{"formula": "TlNpBr6", "sg": "R-3", "xc": "r²SCAN+rVV10", "magnitude of the Np spin magnetic moment with spin-orbit coupling [μB]": 2.29, "net spin magnetic moment including spin–orbit interaction [μB per formula unit]": 1.91}
{"formula": "Li2Tl3NpSe6", "sg": "C2/m", "xc": "r²SCAN+rVV10", "magnitude of the Np spin magnetic moment with spin-orbit coupling [μB]": 2.34}